Calculated properties

CdMg₃S₂Te₂ in R3m, No. 160 was studied in B3LYP, where its calculated band gap equals 2.00 eV.
Pb₂ZnI₆ in P3̄1m, No. 162 (on the lattice of Pb2CdI6) was studied in SCAN+rVV10, where its calculated band gap equals 2.34 eV.